Computed values

| Formula | Symmetry | Method | Position of the reflectivity dip [nm] | R_min at the reflectivity dip [%] |
|---|---|---|---|---|
| Zr3NiIr2Zn3 | P-62m | r2SCAN | 670 | 51 |
| AlTeS2 | R-3m | r2SCAN | 410 | 21 |